Calculated properties

Within HSE06, PbTiO₃ (Cmcm, No. 63) is found to have a calculated band gap with spin-orbit coupling of 3.04 eV, a density of 8.18 g/cm³ and an energy above competing phases of 39 meV/atom. When PbTiO3 (perovskite, P4mm) is measured, the density is 8.014 g/cm³ (from unit-cell volume).

ScNi₄Pt (F4̄3m, No. 216) was studied in r2SCAN, where its calculated band gap with spin-orbit coupling equals 0.00 eV.

A disordered solid solution of Mg₀.₂₆₇Cd₀.₇₃₃CN₂ (R3̄m, No. 166) was studied in HSE06, where its calculated band gap with spin-orbit coupling equals 3.88 eV, its calculated least direct gap equals 3.93 eV and its calculated gap bowing equals 1.46 eV.

Within r2SCAN, U₂Ru₃Si₅ (C2/c, No. 15) is found to have a calculated band gap with spin-orbit coupling of 0.00 eV.

Pt₇Sn (Fm3̄m, No. 225) was studied in r2SCAN, where its calculated band gap with spin-orbit coupling equals 0.00 eV.

Cu₃CrTe₃S (R3m, No. 160) was studied in r2SCAN, where its calculated band gap with spin-orbit coupling equals 0.00 eV.

Within r2SCAN, ordered In₀.₅Al₀.₅Sn (P4/mmm, No. 123) is found to have a calculated band gap with spin-orbit coupling of 0.00 eV.

Within HSE06, a disordered solid solution of InNb₀.₂₅Ta₀.₇₅O₄ (P2/c, No. 13) is found to have a calculated band gap with spin-orbit coupling of 5.08 eV, a calculated least direct gap of 5.30 eV and a calculated gap bowing of 0.57 eV.

Within HSE06, ordered Rb₀.₅K₀.₅BaTiNbO₆ (Pm, No. 6) is found to have a calculated band gap with spin-orbit coupling of 3.80 eV.

Within HSE06, BaTe₃ (Pmm2, No. 25) is found to have a calculated band gap with spin-orbit coupling of 0.00 eV.

HfRhPd₂ (P4/mmm, No. 123) was studied in r2SCAN, where its calculated band gap with spin-orbit coupling equals 0.00 eV.

LiTaIr2 (Fm-3m) was studied in r2SCAN, where its calculated band gap with spin-orbit coupling equals 0.00 eV.

Ba₂AuSi₃ (Fmmm, No. 69) was studied in r2SCAN, where its calculated band gap with spin-orbit coupling equals 0.00 eV.

IrO(PO₄) (C2/c, No. 15) was studied in r2SCAN, where its calculated band gap with spin-orbit coupling equals 0.00 eV.

Within HSE06, a disordered solid solution of B₀.₃₆₇Al₀.₆₃₃N (P6₃mc, No. 186) is found to have a calculated band gap with spin-orbit coupling of 5.35 eV.

MgZrRuIr (F-43m) was studied in r2SCAN, where its calculated band gap with spin-orbit coupling equals 0.00 eV.

Within HSE06+D3, W₄(N₂H)(N₃)₂₃ (P1, No. 1) is found to have a calculated band gap with spin-orbit coupling of 1.71 eV and an energy above competing phases of 772 meV/atom.

ZrRhCuSn (F-43m) was studied in r2SCAN, where its calculated band gap with spin-orbit coupling equals 0.00 eV.

BiMgAuTe₃ (P2₁/m, No. 11) was studied in HSE06, where its calculated band gap with spin-orbit coupling equals 0.00 eV.

Within r2SCAN, V₈Cr₂Ir (C2/m, No. 12) is found to have a calculated band gap with spin-orbit coupling of 0.00 eV.

Within r2SCAN, CaCu₈Sb₄ (I4/m, No. 87) is found to have a calculated band gap with spin-orbit coupling of 0.00 eV.

Within r2SCAN, TlCuSe2 (I-42d) is found to have a calculated band gap with spin-orbit coupling of 0.00 eV.

Ta₆Nb₃Mo (P2₁/m, No. 11) was studied in r2SCAN, where its calculated band gap with spin-orbit coupling equals 0.00 eV.

Pd₁₅AgSn₄ (P4/mmm, No. 123) was studied in r2SCAN, where its calculated band gap with spin-orbit coupling equals 0.00 eV.